CuAu-ordered AlGaN2 (P-4m2) was studied in r2SCAN meta-GGA, where its unit cell volume equals 43.64 Å³ and its number of atoms in the cell equals 4.

Within EAM (force field), ZrNi3 (Fmmm) is found to have a cell volume V (16 atoms) of 204.8 Å³.

B2EuSe4 (I422) was studied in r2SCAN meta-GGA, where its conventional cell volume equals 309.5 Å³ and its number of formula units Z equals 2.

As2FeV (Pmc2_1) was studied in r2SCAN meta-GGA, where its cell volume V (Z = 2) equals 123.9 Å³ and its volume per atom equals 15.49 Å³.

AsCa2I2Mg2P (P2/m) was studied in HISS+SOC, where its cell volume (8 atoms) equals 224.7 Å³.

Within r2SCAN meta-GGA, AlSb2Sc (P4/mmm) is found to have a conventional cell volume of 99.88 Å³ and a number of atoms in the cell of 4.

Within GGA-PBEsol, cubic BaTiO3 (Pm-3m) is found to have a cell volume V (Z = 1) of 63.15 Å³ and a volume per atom of 12.63 Å³.

La3MnNiO8 (Cmcm) was studied in PBE+U, where its unit cell volume equals 786.8 Å³ and its number of formula units Z equals 4.

Within PET-OMat-S (machine-learned potential), RbGa3 (I-4m2) is found to have a volume of the conventional unit cell of 623.7 Å³, a number of atoms in the cell of 24 and a volume per atom of 25.99 Å³.

GeSc2Te4 (C2/m) was studied in HSE06 hybrid DFT, where its unit cell volume equals 416.9 Å³, its number of formula units Z equals 2 and its volume per atom equals 29.78 Å³.

InN6Sc5 (Cm) was studied in PET-MAD-S 1.6 (machine-learned potential), where its conventional cell volume (24 atoms) equals 325.1 Å³.

Hf2MoNbO8 (C222) was studied in GGA-PBEsol, where its volume of the unit cell (24 atoms) equals 320.5 Å³ and its volume per atom equals 13.35 Å³.

Within r2SCAN meta-GGA, Al3CoNi2Zr3 (P-62m) is found to have a cell volume (9 atoms) of 141.9 Å³.

B4Ni (R-3m) was studied in r2SCAN meta-GGA, where its cell volume V (hexagonal axes) equals 109.0 Å³ and its number of formula units Z equals 3.

Within GGA-PBEsol, rutile vanadium(IV) oxide (P4_2/mnm) is found to have a unit cell volume of 57.84 Å³ and a number of atoms in the cell of 6.

Al6Cu5 (Immm) was studied in r²SCAN+rVV10, where its conventional cell volume equals 297.7 Å³ and its number of atoms in the cell equals 22.

B4Bi2Hf8Pb3Tl3 (P-6m2) was studied in r²SCAN+rVV10, where its unit cell volume (Z = 1) equals 432.2 Å³ and its volume per atom equals 21.61 Å³.

Within HSEsol, Ge3Se2Te (P3m1) is found to have a unit cell volume (6 atoms) of 141.7 Å³.

Within GAM, CoIn8La2 (P4/mmm) is found to have a unit cell volume (11 atoms) of 283.5 Å³.

Within r2SCAN meta-GGA, BaLi2Pt3 (P6/mmm) is found to have a conventional cell volume of 108.0 Å³ and a number of atoms in the cell of 6.

Within GAM, C3HfN2Y4 (Cm) is found to have a volume of the unit cell (Z = 2) of 300.7 Å³ and a volume per atom of 15.03 Å³.

Within r²SCAN+SOC, fluorite-type In2Pt is found to have a unit-cell volume (Z = 4) of 262.1 Å³ and a volume per atom of 21.84 Å³.

Within HSE06 hybrid DFT, TaRh3 (P63/mmc) is found to have a volume of the conventional unit cell (Z = 2) of 113.9 Å³.

Co2Fe5NiPd2 (Amm2) was studied in MACE-MPA-0 (machine-learned potential), where its unit cell volume (20 atoms) equals 253.8 Å³.